1. monoclinic NbNi2Pd (P21/m): r²SCAN ρ 9.94 g cm⁻³, decomposition energy (negative if stable) 58 meV atom⁻¹, cohesive energy 5.24 eV atom⁻¹, DOS at the Fermi level 0.38 per eV per atom